Compound & Symmetry & System & Functional & Remark & Result \\
\hline
SrCuTeF & P4/nmm & N at the Te position (NTe) & HSE06 hybrid DFT & - & acceptor ionization energy (0/-1) 0.57 eV; charge-state transition level (0/-1) under the CBM 1.98 eV \\
fibrous red P & - & O on a lattice site (OP), Wyck. 2i, x/a = 0.04, y/b = 0.1, z/c = 0.35 & r2SCAN+rVV10 with HSE06 band edges & - & charge-state transition level (+1/0) referenced to the VBM 0.26 eV; donor ionization energy (+1/0) 2.08 eV; acceptor ionization energy (0/-1) 1.50 eV; charge-state transition level (0/-1) under the CBM 0.84 eV \\
C$_{6}$H$_{5}$Cl$_{2}$NaO$_{4}$S & P2$_{1}$/c & vacancy on the Cl sublattice (VCl) & DD-RSH-CAM & - & charge-state transition level (+1/0) referenced to the VBM 0.45 eV; donor ionization energy (+1/0) 6.26 eV; acceptor ionization energy (0/-1) 4.92 eV; charge-state transition level (0/-1) under the CBM 1.80 eV \\
C$_{9}$H$_{7}$NO$_{4}$Zn & C2/c & S at the O position (SO), on the 8f position with (x, y, z) = (0.21, 0.01, 0.3) & r2SCAN+rVV10 with HSE06 band edges & - & charge-state transition level (+1/0) referenced to the VBM 0.92 eV; donor ionization energy (+1/0) 3.78 eV \\
Y$_{2}$O$_{2}$Te & I4/mmm & antisite O on the Te sublattice (OTe) & HSE06 hybrid DFT & - & charge-state transition level (+2/0) referenced to the VBM 0.29 eV; charge-state transition level (+2/0) under the CBM 1.36 eV \\
HfZrO$_{4}$ & Pc & La–Ta complex (LaHf–TaHf), alloy with ordered site occupancy & HSE06 hybrid DFT & some electrons of La_Hf–Ta_Hf(-3) may be the host's own; some electrons of La_Hf–Ta_Hf(-4) may be the host's own & charge-state transition level (-3/-4) referenced to the VBM 5.28 eV; charge-state transition level (-3/-4) under the CBM 0.31 eV \\
La$_{2}$TiO$_{5}$ & Pnma & Mn at the Ti position (MnTi) & HSE06 hybrid DFT & further charges may be stable & charge-state transition level (+2/+1) referenced to the VBM 0.33 eV; charge-state transition level (+2/+1) under the CBM 4.80 eV; charge-state transition level (+1/0) referenced to the VBM 1.11 eV; donor ionization energy (+1/0) 4.01 eV; acceptor ionization energy (0/-1) 2.07 eV; charge-state transition level (0/-1) under the CBM 3.06 eV \\
Hg$_{3}$CdS$_{4}$ & Pmn2$_{1}$ & antisite S on the Cd sublattice (SCd) & HSE06 hybrid DFT & further charges may be stable & charge-state transition level (+3/+2) referenced to the VBM 0.02 eV; charge-state transition level (+3/+2) under the CBM 0.87 eV; charge-state transition level (+2/+1) referenced to the VBM 0.35 eV; charge-state transition level (+2/+1) under the CBM 0.54 eV; charge-state transition level (+1/0) referenced to the VBM 0.57 eV; donor ionization energy (+1/0) 0.32 eV \\
InGaZnO$_{4}$ & P2/m & N–F complex (N$_{O}$–F$_{i}$), alloy with ordered site occupancy & PBE0 & N_O–F_i(0) can rearrange into a lower defect; the host may rearrange around N_O–F_i(0); N_O–F_i can rearrange into a lower defect & acceptor ionization energy (0/-1) 2.65 eV \\
orthorhombic SiP2 & Pbam & Ge on P's site, site 4h at 0.11 0.61 0.5 & HSE06 hybrid DFT & - & charge-state transition level (+1/0) referenced to the VBM 0.22 eV; donor ionization energy (+1/0) 1.66 eV; acceptor ionization energy (0/-1) 0.90 eV; charge-state transition level (0/-1) under the CBM 0.98 eV \\
Ag4CdSi2S7 & Cc & S on Cd's site & r2SCAN with HSE06 band edges & - & charge-state transition level (-1/-2) referenced to the VBM 1.41 eV; charge-state transition level (-1/-2) under the CBM 0.97 eV \\
α-SrAl$_{2}$O$_{4}$ & - & Si at the Al position (SiAl), on the 2a site, fractional coordinates 0.22, 0.32, 0.71 & r2SCAN with HSE06 band edges & further charges may be stable & charge-state transition level (+1/-1) referenced to the VBM 5.86 eV \\
4H-SiC & - & Be–Mg complex (BeSi–MgSi) & r2SCAN meta-GGA & - & acceptor ionization energy (0/-1) 0.38 eV; charge-state transition level (-1/-2) referenced to the VBM 0.82 eV; charge-state transition level (-2/-3) referenced to the VBM 1.21 eV \\
MgAgAs-type ScAuSn & - & vacancy on the Au sublattice (VAu) & HSE06 hybrid DFT & - & acceptor ionization energy (0/-1) 0.03 eV; charge-state transition level (0/-1) under the CBM 0.28 eV \\
Ti$_{2}$Ir$_{2}$BiAs & Pm & N at the As position (NAs), on the 1a site, fractional coordinates 0.99, 0, 0.51 & HSE06 hybrid DFT & - & charge-state transition level (-2/-3) referenced to the VBM 0.71 eV; charge-state transition level (-2/-3) under the CBM 0.53 eV \\
chalcopyrite CuGaSe2 & I-42d & interstitial H & HSE06 hybrid DFT & - & charge-state transition level (+1/-1) referenced to the VBM 1.03 eV; charge-state transition level (+1/-1) under the CBM 0.39 eV \\
Zn$_{2}$MoO$_{4}$(TeO$_{3}$) & P2$_{1}$ & vacancy on the Te sublattice (VTe) & r2SCAN with HSE06 band edges & further charges may be stable & charge-state transition level (-2/-3) referenced to the VBM 3.36 eV; charge-state transition level (-2/-3) under the CBM 1.44 eV; charge-state transition level (-3/-4) referenced to the VBM 3.38 eV; charge-state transition level (-3/-4) under the CBM 1.42 eV \\
o-HfO$_{2}$ & Pca2$_{1}$ & Sr–Ta complex (SrHf–TaHf) & r2SCAN meta-GGA & - & charge-state transition level (-1/-2) referenced to the VBM 4.25 eV \\
Bi$_{2}$O$_{2}$Se & I4/mmm & vacancy on the Se sublattice (VSe) & r2SCAN with HSE06 band edges & further charges may be stable & charge-state transition level (+2/+1) referenced to the VBM 1.09 eV; charge-state transition level (+2/+1) under the CBM 0.00 eV; charge-state transition level (+1/0) referenced to the VBM 1.09 eV; donor ionization energy (+1/0) 0.00 eV \\
BiSb$_{3}$Te$_{6}$ & R3m & vacancy on the Sb sublattice (VSb), on the 3a site, fractional coordinates 0, 0, 0.6 & HSE06 hybrid DFT & - & acceptor ionization energy (0/-1) 0.00 eV; charge-state transition level (0/-1) under the CBM 0.54 eV; charge-state transition level (-1/-2) referenced to the VBM 0.00 eV; charge-state transition level (-1/-2) under the CBM 0.54 eV; charge-state transition level (-2/-3) referenced to the VBM 0.00 eV; charge-state transition level (-2/-3) under the CBM 0.54 eV \\
Sr$_{2}$Zn$_{2}$As$_{3}$ & C2/m & Sn at the As position (SnAs), Wyck. 4i, x/a = 0.43, y/b = 0, z/c = 0.38 & r2SCAN with HSE06 band edges & - & charge-state transition level (+1/0) referenced to the VBM 0.15 eV; donor ionization energy (+1/0) 0.50 eV; acceptor ionization energy (0/-1) 0.54 eV; charge-state transition level (0/-1) under the CBM 0.12 eV \\
alpha-Al2O3 & R-3c & Ge on Al's site next to Ti on Al's site & PBE0 & some electrons of Ge_Al–Ti_Al(-3) may be the host's own & charge-state transition level (-2/-3) referenced to the VBM 8.24 eV; charge-state transition level (-3/-4) referenced to the VBM 8.27 eV \\
Zn$_{3}$TeS$_{2}$ & Cc & antisite Te on the Zn sublattice (TeZn), on the 4a site, fractional coordinates 0.04, 0.4, 0.03 & DD-RSH-CAM & - & charge-state transition level (-1/-2) referenced to the VBM 2.19 eV; charge-state transition level (-1/-2) under the CBM 0.89 eV \\
bixbyite Sc$_{2}$O$_{3}$ & - & interstitial Fe atom (Fe$_{i}$) & r2SCAN with HSE06 band edges & further charges may be stable & charge-state transition level (+1/0) referenced to the VBM 4.74 eV; donor ionization energy (+1/0) 0.95 eV \\
CdGaSbS & R3m & antisite Ga on the Cd sublattice (GaCd) & HSE06 hybrid DFT & - & charge-state transition level (+1/0) referenced to the VBM 0.90 eV; donor ionization energy (+1/0) 0.01 eV \\
LaHPo & P$\bar{6}$m2 & vacancy on the Po sublattice (VPo) & r2SCAN with HSE06 band edges & further charges may be stable & charge-state transition level (+2/+1) referenced to the VBM 1.02 eV; charge-state transition level (+2/+1) under the CBM 1.21 eV; charge-state transition level (+1/0) referenced to the VBM 1.79 eV; donor ionization energy (+1/0) 0.44 eV \\
La$_{3}$SbO$_{3}$ & C2/m & Te at the Sb position (TeSb) & r2SCAN with HSE06 band edges & - & charge-state transition level (+1/0) referenced to the VBM 0.63 eV; donor ionization energy (+1/0) 0.67 eV; acceptor ionization energy (0/-1) 0.89 eV; charge-state transition level (0/-1) under the CBM 0.41 eV \\
a-Zr$_{18.18}$Al$_{18.18}$O$_{63.64}$ & - & interstitial C atom (C$_{i}$), site-averaged & HSE06 hybrid DFT & this method failed its lab check; a learned potential made the glass & charge-state transition level (+1/0) referenced to the VBM 3.37 eV; donor ionization energy (+1/0) 1.90 eV; acceptor ionization energy (0/-1) 3.66 eV; charge-state transition level (0/-1) under the CBM 1.61 eV; charge-state transition level (-1/-2) referenced to the VBM 3.52 eV; charge-state transition level (-1/-2) under the CBM 1.75 eV \\
a-Ti$_{33.33}$O$_{66.67}$ & - & Zr at the Ti position (ZrTi), site-averaged & HSE06 hybrid DFT & this method failed its lab check; a learned potential made the glass & charge-state transition level (+1/0) referenced to the VBM 0.85 eV; donor ionization energy (+1/0) 3.39 eV \\
BeZnSi$_{2}$P$_{4}$ & I$\bar{4}$ & Li at the Be position (LiBe) & r2SCAN with HSE06 band edges & - & acceptor ionization energy (0/-1) 0.07 eV; charge-state transition level (0/-1) under the CBM 1.90 eV \\
Ba$_{2}$YTaO$_{6}$ & I4/m & vacancy on the Ta sublattice (VTa) & HSE06 hybrid DFT & - & charge-state transition level (+3/-1) referenced to the VBM 1.76 eV; charge-state transition level (+3/-1) under the CBM 3.31 eV; charge-state transition level (-1/-5) referenced to the VBM 2.15 eV; charge-state transition level (-1/-5) under the CBM 2.91 eV \\
a-Sr$_{20}$Ti$_{20}$O$_{60}$ & - & interstitial Cl atom (Cl$_{i}$), site-averaged & r2SCAN meta-GGA & the same calculation in HSE06 failed its lab check; a learned potential made the glass & charge-state transition level (+1/0) referenced to the VBM 0.94 eV; acceptor ionization energy (0/-1) 0.52 eV; charge-state transition level (+1/-1) referenced to the VBM 0.73 eV \\